Calculated properties

Formula  Space group  Case  Functional  Remark  Result
monoclinic TiSn6F16 (titanium tin fluoride)  C2/c  -  r²SCAN+rVV10  -  bulk modulus B 24 GPa
triclinic C21H13ClO  P-1  -  r²SCAN+rVV10  -  mean atomic volume 10 Å^3/atom
monoclinic SrBi2O4 (strontium bismuth oxide)  C2/m  Ni_{Bi}, Wyckoff position 4i (0.42, 0, 0.73), at the chemical potential limit that most favours the defect  r²SCAN+rVV10 with HSE06 band edges  further charges may be stable  E_f(q = 0, E_F = E_VBM) 1.22 eV; E_f(q = -1, E_F = E_VBM) 3.26 eV; E_f(q = -2, E_F = E_VBM) 6.72 eV
monoclinic CsBeI3 (cesium beryllium iodide)  C2/m  -  r²SCAN+rVV10  -  stiffness matrix element C44 7.5 GPa; stiffness matrix element C55 4.4 GPa; stiffness matrix element C66 10.3 GPa; stiffness matrix element C15 1.0 GPa; stiffness matrix element C25 -0.2 GPa; stiffness matrix element C35 1.3 GPa
K2HfReO6  Fm-3m  -  r²SCAN+rVV10  -  bulk modulus B 195 GPa
tetragonal TlCu6S4 (thallium copper sulfide)  I4/mmm  -  r2SCAN meta-GGA  -  lightness in the CIE L*a*b* color space 61; a* value 0.00; CIE b* 2; CIELAB chroma C* 2
orthorhombic Sr-Mg-In-Al compound SrMgInAl2  Imm2  -  r2SCAN meta-GGA  -  average interband ε₂ between 800 and 2500 nm 21
ZrO2  Pca21  Au on Zr's site, in the growth that favours it most  r²SCAN with HSE06 band edges  -  defect formation energy E^f for a mid-gap Fermi level 2.49 eV
rhombohedral LuAlH6 (lutetium aluminum hydride)  R-3m  at 4 GPa  r2SCAN meta-GGA  doubtful  harmonic average of the effective mass of holes over crystal directions 0.456 mₑ
orthorhombic WMoS4 (tungsten molybdenum sulfide)  Cmm2  H_{i}  r²SCAN+rVV10 with HSE06 band edges  -  photoluminescence linewidth at 300 K for recombination of a valence-band hole with the defect in charge state 0 0.39 eV
rhombohedral In3Ga4P3Sb4  R3m  +0.75% uniaxial deformation along [0001]  r2SCAN meta-GGA  -  calculated E_gap 0.0 eV
tetragonal CaCrF4 (calcium chromium fluoride)  I4/mcm  -  DFT (PBEsol)  -  volumetric mass density 3.62 g cm⁻³
monoclinic Fe2Pd8Sb (iron palladium antimonide)  C2/m  -  r2SCAN meta-GGA  -  stiffness matrix element C46 2.2 GPa
rhombohedral Cs2LiFe3F12 (cesium lithium iron fluoride)  R-3m  -  r²SCAN+U  -  valence band effective density of states N_v at 300 K 9.2e+19 cm^-3; splitting between the top valence band and the next same-spin band 0.44 eV; energy separation between the spin-up and spin-down valence-band maxima 0.31 eV
A15 V3Si  Pm-3n  -  r2SCAN meta-GGA  -  shear modulus μ 86 GPa
hexagonal lanthanum(III) oxide  P-3m1  N_{O}–Si_{La} complex  HSE06 hybrid DFT  N_O–Si_La(+5) may not be converged  metastable (5+/4+) level relative to the valence band maximum 1.85 eV; metastable (5+/4+) level's depth below the conduction band minimum 3.46 eV
monoclinic Cs4Ca4AsPSb2  C2  -  HSE06 hybrid DFT  -  calculated E_gap 2.2 eV
K2USnSe4  P2/m  -  HSE06 hybrid DFT  -  calculated E_gap 1.6 eV
triclinic Bi4Ru2O11 (bismuth ruthenium oxide)  P-1  -  r2SCAN meta-GGA  -  mean Bader charge on bismuth atoms 1.98 e; mean Bader charge on ruthenium atoms 2.14 e; mean Bader charge on oxygen atoms -1.11 e
tetragonal Zr2Pt2GaSb (zirconium platinum gallium antimonide)  I-42d  Se_{Sb}  r²SCAN with HSE06 band edges  -  unpaired electron number in the q = +1 state 0.00; unpaired electron number in the q = 0 state 1
tetragonal calcium yttrium aluminate  I4mm  holes  HSE06 + spin-orbit coupling  -  (S²σ/τ)_max at T = 300 K 10 ×10¹⁰ W/(m K² s); (S²σ/τ)_max at T = 600 K 30 ×10¹⁰ W/(m K² s); (S²σ/τ)_max at T = 900 K 53 ×10¹⁰ W/(m K² s)
SnSe (010) (Cmcm)/TiO2 (100) (P42/mnm) stack  -  -  r²SCAN+rVV10 with HSE06 band edges  -  hole barrier from SnSe into TiO2 2.95 eV; electron barrier from TiO2 into SnSe 0.0609 eV
rhombohedral BiInTe2 (bismuth indium telluride)  R3m  V_{Te}, 3a site, fractional coordinates 0, 0, 0.59, growth limit where the defect forms most readily  r²SCAN+rVV10 with HSE06 band edges  further charges may be stable; The perfect crystal gains by a distortion that a defect or a carrier set off in another calculation, so it is probably unstable at 0 K, and these numbers are for the undistorted form  defect formation energy E^f for a mid-gap Fermi level 1.02 eV
tetragonal Ba-Mn-Co-Sn compound BaMn3Co8Sn5  P4/mmm  -  r2SCAN meta-GGA  -  mean atomic volume 16 Å^3/atom
RbCaBiCl6  P-31c  -  r²SCAN+rVV10 shifted to the HSE06 gap  -  RI (long-wavelength limit) 1.77; high-frequency relative permittivity 3.12; real part of the complex refractive index at 589 nm 1.81; long-wavelength birefringence 0.022; optical birefringence at 589 nm 0.024; constringence 25
monoclinic Li-Ba-In compound Li2Ba2In  C2/c  -  r2SCAN meta-GGA  -  bulk modulus B 16 GPa
CrNiPt3  Cmcm  -  r2SCAN meta-GGA  -  n(Cr 3d) per atom summed over filled states 4.9; centroid of the occupied Cr 3d PDOS (E_F = 0) -2.17 eV; n(Ni 3d) per atom summed over filled states 8.7; centroid of the occupied Ni 3d PDOS (E_F = 0) -2.00 eV; n(Pt 5d) per atom summed over filled states 9.0; centroid of the occupied Pt 5d PDOS (E_F = 0) -3.69 eV
cordierite (Mg2Al4Si5O18)  -  (111) face, terminated by half a plane of O over O and Mg, from the bulk band edges  HSE06 hybrid DFT  -  E_vac − E_CBM 2.1 eV
K3NaIr2O9  P63/mmc  -  HSE06 hybrid DFT  -  calculated E_gap 0.7 eV
TaRu (111) on a monoclinic ZrO2 (111) substrate  -  -  r²SCAN+rVV10  -  closest atomic contact across the interface 1.95 Å; interfacial dipole energy -0.17 eV
orthorhombic La2Pd6AsP  Pmmn  -  r2SCAN meta-GGA  -  average volume of lanthanum atoms by Bader partitioning 21.8 Å³; average volume of palladium atoms by Bader partitioning 19.7 Å³; average volume of arsenic atoms by Bader partitioning 19.5 Å³; average volume of phosphorus atoms by Bader partitioning 15.6 Å³
hexagonal LaPdP (lanthanum palladium phosphide)  P63/mmc  -  r2SCAN meta-GGA  -  plasma frequency 1.7 eV; rms Fermi velocity 0.40 ×10⁶ m/s; ω_log 15 meV; coupling-weighted RMS phonon energy 19 meV; product λ⟨ω²⟩ of electron-phonon coupling strength and mean-square phonon energy 56 meV²; median phonon energy weighted by α²F(ω)/ω 18 meV